{"compound": "C9H14O2", "space_group": "P21", "method": "r2SCAN+rVV10", "effective mass of electrons [m₀]": 7.30}
{"compound": "C13H18N2OS", "space_group": "Cc", "method": "r2SCAN+rVV10", "effective mass of electrons [m₀]": 15.00}
{"compound": "ZnTm2BaO5", "space_group": "Pnma", "method": "r2SCAN meta-GGA", "effective mass of electrons [m₀]": 0.87}
{"compound": "AcLiCl4", "space_group": "I41/a", "method": "r2SCAN+rVV10", "effective mass of electrons [m₀]": 9.50}
{"compound": "InSc4YN6", "space_group": "P-3m1", "method": "DFT (PBEsol)", "remark": "doubtful: the gap is so narrow that the bands may be inverted", "effective mass of electrons [m₀]": 0.31}
{"compound": "Mn2SiS4 olivine", "method": "r2SCAN meta-GGA", "effective mass of electrons [m₀]": 1.10}
{"compound": "ScInN2", "space_group": "C2/m", "method": "r2SCAN meta-GGA", "effective mass of electrons [m₀]": 0.48}
{"compound": "Ba3AsP2", "space_group": "P-62m", "method": "r2SCAN+rVV10", "effective mass of electrons [m₀]": 0.41}
{"compound": "K2Ge2Se5", "space_group": "P21/m", "method": "r2SCAN+rVV10", "effective mass of electrons [m₀]": 0.59}
{"compound": "Sn3Si7", "space_group": "Cm", "method": "r2SCAN meta-GGA", "effective mass of electrons [m₀]": 0.25}
{"compound": "La5NaS8", "space_group": "I-4", "method": "r2SCAN meta-GGA", "effective mass of electrons [m₀]": 0.85}
{"compound": "CaC2O4N4H6", "space_group": "P21/c", "method": "r2SCAN+rVV10", "effective mass of electrons [m₀]": 1.20}